First-principles data

compound	symmetry	theory	result
KAgUSe<sub>3</sub>	Cmcm, orthorhombic	r²SCAN+rVV10	CBM effective mass 4.60 m_0
RuCoCuGa	P4mm	vdW-DF-cx	near-Fermi-level density of states (DOS, window half-width ≈ 0.4 eV) 1.160 states/eV per atom; degree of spin polarisation around E<sub>F</sub> -31.10 %; largest local magnetic moment (spin contribution) 0.944 μ_B
Ta<sub>2</sub>Rh<sub>5</sub>Al	Pbam, orthorhombic	r²SCAN	Bader partial charge averaged over Ta sites 1.55 e; Bader partial charge averaged over Rh sites -1.02 e; Bader partial charge averaged over Al sites 2.00 e
B<sub>3</sub>AsO<sub>6</sub>	P2<sub>1</sub>2<sub>1</sub>2<sub>1</sub>, orthorhombic	GGA-PBEsol	atomic volume 15.0 Å3/atom